Simulation summary

DFT-r2SCAN run on Be4Cu3Ni (space group Im-3m) finished: total spin moment per formula unit = 0.00 μB
DFT-PBE run on TiFeIr2B2 (space group Amm2) finished: net magnetisation = 0.34 μB per formula unit
DFT-r2SCAN run on Mo2VIn18O36 (space group P1) (remark: the magnetic order is undecided) finished: total magnetic moment per formula unit = 1.00 μB
DFT-r2SCAN run on ZrIr2Si (space group Pnma) finished: net magnetisation = 0.00 μB per formula unit
DFT-r2SCAN run on Fe4ThB (space group P6/mmm) finished: magnetic moment = 0.00 μB per formula unit
DFT-PBE run on MnFePtNi (space group Pmmm) (remark: another spin order may be lower) finished: total magnetic moment = 7.17 μB/formula unit
r2SCAN+rVV10 run on In4Zn3Te9 (space group C2) finished: total spin moment per formula unit = 0.00 μB
DFT-r2SCAN run on perovskite-type rubidium niobate (space group Amm2) finished: magnetic moment = 0.00 μB per formula unit